compound, symmetry, theory, result
CHf4In2O, P-3m1, GGA-PBEsol, volume of the conventional unit cell (8 atoms) 134.6 Å³
N7NaSc7, P4/mmm, GGA-PBEsol, volume of the conventional unit cell (15 atoms) 183.8 Å³
Hg2SSeTe6Zn6, Cm, Stillinger-Weber (force field), volume of the conventional unit cell 892.4 Å³; number of formula units Z 2
hcp silver, -, HSE03, volume of the conventional unit cell 35.66 Å³; number of atoms in the cell 2
SiY2, I4/mcm, GGA-PBEsol, volume of the conventional unit cell (Z = 4) 295.0 Å³
potassium orthostannate (K4SnO4), P-1, GGA-PBEsol, volume of the conventional unit cell 358.7 Å³; number of formula units Z 2
Al8CoNi4Rh, P2/m, r²SCAN, volume of the conventional unit cell 183.9 Å³; number of formula units Z 1
ordered Cd0.75Zn0.25Te, I-42m, LDA, volume of the conventional unit cell (16 atoms) 509.9 Å³